## calcite-type GaBO<sub>3</sub>, neutral oxygen vacancy defect (Vac<sub>O</sub>)
r2SCAN with the RPA's correction results
oxygen vacancy energy E<sub>vac</sub> with the random-phase approximation (RPA) correction: 6.48 eV